Simulation summary

compound & symmetry & case & functional & result \\
\hline
orthorhombic ZrPd2Cu(100) surface & Pmmn & 4.6 Å slab & vdW-DF3-opt1 & E_vac − EF 4.79 eV \\
Rb3Fe2Cl8 & C2/m & - & r²SCAN+U+rVV10 & E_f -1.66 eV/atom \\
tetragonal FeCu4S4 & I-42m & under uniaxial strain of +1% in the [001] direction & HISS & density of states N(E) averaged over approximately EF ± 0.2 eV 0.258 states/eV per atom; near-EF spin polarization 90.36 %; maximum spin magnetic moment on a single atom 3.696 Bohr magnetons; strain energy Es 0.333 meV atom⁻¹; tension-positive uniaxial stress 0.588 GPa \\
cubic La3YO6 & Ia-3 & temp. 600 K & r2SCAN & size of cubic forces relative to harmonic forces in per cent for classical thermal motion 21; percentage contribution of four-phonon processes to the scattering of heat-carrying phonons 5; off-diagonal contribution to lattice thermal conductivity in percent 21 \\
RbBaMnO4 & Pnma & - & HSE06 & maximum absolute site-projected moment within Mn spheres 1.55 Bohr magnetons \\
tetragonal Hf2Fe2Ir2TlGa & P-4m2 & - & PET-OMat-S (machine-learned potential) & c44 89.26 GPa; isotropic Poisson ratio (VRH) 0.317; longitudinal wave velocity of the polycrystalline aggregate 4.254 km s⁻¹; S-wave velocity of the polycrystalline material 2.201 km s⁻¹; θD from the mean sound velocity 292.4 K \\
Y4Ag3 & I4/mmm & - & r2SCAN & smallest silver–silver separation d_min 2.99 Å; Y–Ag nearest-neighbor distance 3.06 Å \\
tetragonal Ti2Co3In & P4/mmm & - & r2SCAN & reflectivity at 450 nm 52 %; reflectivity at 550 nm 51 %; reflectivity at 633 nm 54 %; reflectivity at 650 nm 53 % \\
monoclinic Fe4OF6 & C2/c & - & r²SCAN+U & cell volume per atom 11.5 Å^3/atom \\
rhombohedral KNa2IrCl6 & R3 & - & r²SCAN+rVV10 shifted to the HSE06 gap & photon energy at which the direct absorption coefficient reaches 1 μm⁻¹ 3.85 eV; computed absorption onset relative to the band gap 0.04 eV; photon energy at which the direct absorption coefficient reaches 10 μm⁻¹ 4.01 eV; direct optical absorption coefficient α at λ = 589 nm 0.00 per μm; ideal solar cell efficiency for a 0.5 μm thick absorber with direct absorption only 0.2 % \\
LaRhAuAl2 & P4/nmm & - & r2SCAN & cell volume per atom 19.8 Å^3/atom \\
monoclinic ZnSiPSb & Cc & - & PBEsol & hole effective mass (harmonic mean over directions) 0.177 m_e; GH 41.67 GPa; E_Hill 104.8 GPa; isotropic Poisson ratio (VRH) 0.258; longitudinal wave velocity of the polycrystalline aggregate 5.302 km s⁻¹ \\
Hf3RhIr2 & P4/mmm & - & r2SCAN & Bader volume averaged over Hf sites 12.7 Å^3; Bader volume averaged over Rh sites 20.7 Å^3; Bader volume averaged over Ir sites 22.6 Å^3 \\
hexagonal Y2SnN & P63/mmc & C on the N site (C(N)), sublattice concentration 1/8 & r²SCAN+D3(BJ)-ATM & ΔE_sub 2.33 eV \\
monoclinic LiAg3Pt2O6 & C2/m & - & r2SCAN & CBM effective mass 0.53 m_e \\
wurtzite GaN & P63mc & O on N's site next to interstitial N & HSE06 & binding energy ((O(N)-N(i))[0] from O(N)[+] + N(i)[−], positive = bound) 1.39 eV \\
ScTaS4 & C2/m & - & r²SCAN+rVV10 & B/G 1.41; vl 4.03 km s⁻¹; S-wave velocity VS 2.44 km s⁻¹; average speed of sound 2.69 km s⁻¹; ΘD 290 K; minimum lattice thermal conductivity κ_min 0.65 W m-1 K-1 \\
monoclinic AuAsO4 & C2/c & H interstitial (H(i)) & r²SCAN with HSE06 band edges & 0–0 transition energy for hole capture starting from charge state 0 1.92 eV; Franck–Condon shift for hole capture at charge 0 0.81 eV; mean energy of the phonons coupled to hole capture by a centre of charge 0 64 meV; lower bound to the Huang-Rhys S factor for hole capture at a centre in charge state 0 12.6; classical energy barrier for hole capture by multiphonon emission at charge 0 0.38 eV; photoluminescence peak energy for radiative recombination of a valence-band hole with the defect in charge state 0 1.11 eV \\
HfNi2Cu & I4/mmm & - & PBEsol & lowest q = 0 optical phonon frequency ν_opt (minus sign if imaginary) 136.4 1/cm; basal-plane ρe-ph at 300 K 11.92 uOhm cm; c-axis electron-phonon resistivity at 300 K 10.62 uOhm cm; dimensionless electron–phonon coupling λel-ph 0.189; mean free path le of conduction electrons at 300 K 11.93 nm \\
orthorhombic Na2YVF8 & Cmmm & - & r²SCAN+U & effective hole mass parallel to a 30 m_e; hole mass along the b-axis 44 m_e \\
tetragonal WMnNi14 & P4/mmm & - & r2SCAN & DOS(EF) (with SOC) 1.13 per eV per atom; SOC-corrected cohesive energy 4.70 eV/atom \\
LaCu5Al7 & Imm2 & - & r2SCAN & mean net atomic charge of La from Bader analysis 1.19 e; mean net atomic charge of Cu from Bader analysis -1.09 e; mean net atomic charge of Al from Bader analysis 0.62 e \\
monoclinic Si5S6 & C2/m & - & r2SCAN & E_f -0.07 eV/atom \\
monoclinic In7AlP4As4 & Pm & Si on the As site (Si(As)) (site 3 of 4), Si doping level: 25% & HSE06 & computed max. energy gap near EF 0.318 eV; computed energy separation between the highest filled and lowest empty states 0.000 eV \\
tetragonal NbNi9Ge2 & P4/mmm & - & r2SCAN & optical absorption per unit volume of a small spherical particle in water between 400 and 700 nm 12 μm²/μm³; optical absorption per unit volume of a small spherical particle in water between 700 and 1350 nm 2.6 μm²/μm³ \\
Li2PbNpS4 & P2/m & - & r2SCAN & Np–S nearest-neighbor distance 2.65 Å; Li–S nearest-neighbor distance 2.68 Å; Pb–S nearest-neighbor distance 2.91 Å \\
monoclinic LaCuMgS3(001) surface & P21/m & outermost layer S, subsurface MgS & r2SCAN & computed surface electronic gap 1.10 eV \\
tetragonal FrK2NbO4 & I-42m & - & PET-MAD-S 1.6 (machine-learned potential) & GH 9.45 GPa; E_Hill 26.02 GPa; c11 70.82 GPa; c12 21.86 GPa; c13 25.39 GPa; c33 39.52 GPa \\
Sr2PtAu3In4 & P-4m2 & - & r2SCAN & mean net atomic charge of Sr from Bader analysis 1.47 e; mean net atomic charge of Pt from Bader analysis -1.13 e; mean net atomic charge of Au from Bader analysis -1.14 e; mean net atomic charge of In from Bader analysis 0.40 e \\
orthorhombic Ti3Pd4Sn & Pmma & - & r2SCAN & Sn-site Vzz 8.47 ×10²¹ V/m²; EFG asymmetry parameter η at the Sn site 0.70 \\
Sn2Te5 & C2/m & at 300 K & r²SCAN+rVV10 & phonon thermal conductivity in the a direction inside one 100 nm grain 0.46 W m-1 K-1; intragrain lattice thermal conductivity along b for a grain size of 100 nm 1.5 W m-1 K-1; lattice thermal conductivity κL of an individual 100 nm crystallite along the c axis 0.45 W m-1 K-1 \\
cubic Mg6GeO8 & Fm-3m & - & GW (G0W0 from r²SCAN) & computed band-gap energy 7.56 eV \\